Calculated properties

formula  space group  theory  result  lab value
BaBeF4  Pnma  DFT (r2SCAN)  energy above hull 0.0 meV/atom; cohesive energy 5.50 eV/atom; density 4.49 g/cm³  -
Cs2IrCl5F  I4mm  r²SCAN+rVV10  energy above hull 13 meV/atom; cohesive energy 3.54 eV/atom; density 4.32 g/cm³; formation energy with spin-orbit coupling -1.714 eV/atom  -
NaP7  I41/acd  DFT (r2SCAN)  energy above hull 0.0 meV/atom; cohesive energy 3.31 eV/atom; density 2.08 g/cm³  -
orthorhombic Li₄GeO₄  Cmcm  DFT (r2SCAN)  energy above hull 0.0 meV/atom; cohesive energy 4.54 eV/atom; density 3.19 g/cm³  -
monoclinic BiH₄Cl  P2₁/m  r²SCAN+rVV10  energy above hull 55 meV/atom; cohesive energy 2.42 eV/atom; density 4.16 g/cm³; formation energy with spin-orbit coupling -0.213 eV/atom  -
cubic Ca₆In₂NSe  Fm3̄m  r²SCAN+rVV10  energy above hull 86 meV/atom; cohesive energy 3.57 eV/atom; density 3.36 g/cm³  -
CoSO4  P3121  r²SCAN+U  energy above hull 42 meV/atom; density 3.25 g/cm³  CoSO4 (phase not stated): density 3.71 g/cm³ (298 K)
monoclinic KAgY₂Br₈  P2/m  r²SCAN+rVV10  energy above hull 56 meV/atom; cohesive energy 3.84 eV/atom; density 4.08 g/cm³  -
monoclinic ordered MgI₁.₅Cl₀.₅  C2/m  r²SCAN+rVV10  energy above hull 28 meV/atom; cohesive energy 3.00 eV/atom; density 3.93 g/cm³; formation energy with spin-orbit coupling -1.432 eV/atom  -
orthorhombic CuPtO₂  Pmna  DFT (r2SCAN)  energy above hull 0.0 meV/atom; cohesive energy 4.49 eV/atom; density 10.24 g/cm³; formation energy with spin-orbit coupling -0.665 eV/atom  -
tetragonal Cs₃WF₆  P4/mnc  r²SCAN+U  energy above hull 11 meV/atom; density 5.17 g/cm³  -
monoclinic Cs₂NpO₂S₂  C2/m  r²SCAN+rVV10  energy above hull 47 meV/atom; cohesive energy 4.82 eV/atom; density 5.31 g/cm³; formation energy with spin-orbit coupling -2.225 eV/atom  -